Computed values

## Cu3In2P4O16 [P21/c, monoclinic]
r2SCAN results
elastic constant (C46): -3.8 GPa

## glassy Nb-Si-O (cation ratio Nb:Si = 61:39)
r2SCAN+rVV10 results
remark: a learned potential made the glass; the cells have voids; this method failed its lab check; its conductivities tend to be low
Allen-Feldman thermal conductivity (600 K): 0.782 W/(m K)

## La2Y2O5(O2) [C2/m]
HSE06 results
theoretical band gap: 5.27 eV

## MnO(100) [Fm-3m] with a ZrN(100) [Fm-3m] overlayer
r2SCAN+rVV10 results
shortest distance across: 2.19 Å
interface dipole: -0.14 eV

## SnKRbSe2S [P-1, triclinic]
HSE06 results
theoretical least direct gap: 2.99 eV
theoretical band gap with spin-orbit coupling: 2.86 eV
theoretical least direct gap with spin-orbit coupling: 2.92 eV

## Nb2Se(0 0 1) slab [C2/m, monoclinic]
BEEF-vdW, on RPBE's structures results
adsorption energy of H by BEEF-vdW: -0.08 eV

## amorphous Zr81Ti19 oxide
r2SCAN+rVV10 results
remark: a learned potential made the glass
harmonic heat capacity (500 K): 0.580 J/(g K)
harmonic heat capacity (600 K): 0.600 J/(g K)

## Ba2Sb2Se5 [P21/c, monoclinic]
DD-PBE0 results
theoretical band gap: 1.77 eV